Task: estimate the r2SCAN result for monoclinic Ti₂Nb [#11].
Answer: hull distance 60 meV/atom, atomization energy per atom 5.21 eV per atom, density of states at the Fermi level 1.17 per eV per atom, bare electronic specific heat coefficient γ 8.25 mJ/(mol K²) and crystallographic density Dx 5.96 g/cm^3

Q: What does r2SCAN give for orthorhombic ZrCrSi₂ [#55]?
A: The hull distance is 37 meV/atom, the atomization energy per atom is 5.20 eV per atom, the density of states at the Fermi level is 0.43 per eV per atom, the bare electronic specific heat coefficient γ is 4.04 mJ/(mol K²) and the crystallographic density Dx is 5.47 g/cm^3.

Task: estimate the r2SCAN+rVV10 result for tetragonal BaIn₆Bi₂ [#123].
Answer: hull distance 73 meV/atom, atomization energy per atom 2.81 eV per atom, density of states at the Fermi level 0.44 per eV per atom, bare electronic specific heat coefficient γ 9.36 mJ/(mol K²), crystallographic density Dx 7.56 g/cm^3 and formation energy with SOC -0.232 eV per atom

Task: estimate the r2SCAN result for orthorhombic Sr₄In₃Ga [#25].
Answer: hull distance 23 meV/atom, atomization energy per atom 2.68 eV per atom, density of states at the Fermi level 0.52 per eV per atom, bare electronic specific heat coefficient γ 9.68 mJ/(mol K²) and crystallographic density Dx 4.63 g/cm^3